{"formula": "monoclinic CuCdAlS3", "sg": "#8", "case": "hole transport", "xc": "HSE06 with spin–orbit coupling", "thermopower S with 1e+18 carriers/cm³ at room temperature [uV/K]": 598, "thermopower S with 1e+19 carriers/cm³ at room temperature [uV/K]": 399, "thermopower S with 1e+20 carriers/cm³ at room temperature [uV/K]": 202, "thermopower S with 1e+21 carriers/cm³ at room temperature [uV/K]": 41}